When Na2MnGe2Se6 (I4/mcm) is calculated with PBE+U, the Mn spin moment is 4.46 μ_B. When full-Heusler Ru2MnSi is calculated with r2SCAN+rVV10, the Mn spin moment is 3.27 μ_B.